DFT results

When CsCl-type rhodium aluminide is calculated with RPA on RPBE's orbitals, for r2SCAN's lowest face, the surface energy by the RPA is 2.16 J/m².
We ran RPA on RPBE's orbitals, for r2SCAN+rVV10's lowest face on inverse perovskite AlSc3C and found that its surface energy by the RPA is 1.68 J/m².